First-principles data

Crystal & Space group & Theory & Result \\
\hline
lacunar spinel GaV4Se8 & F-43m & B3LYP & unit cell volume 1191 Å³; number of atoms in the cell 52; volume per atom 22.91 Å³ \\
Pt3Au5 & R-3m & HSE06 & unit cell volume (hexagonal axes) 397.4 Å³; number of atoms in the cell 24; volume per atom 16.56 Å³ \\
orthorhombic ScB3O6 & Ibam & HSE06 & unit cell volume 355.6 Å³; number of formula units Z 4 \\
blödite-type Na2Fe(SO4)2·4H2O & - & r2SCAN+U & unit cell volume 497.5 Å³; number of formula units Z 2 \\